| formula | space group | method | cell volume V (Z = 4) [Å³] |
|---|---|---|---|
| Zn₃K₂Se₄ | Ibam | r²SCAN | 927.7 |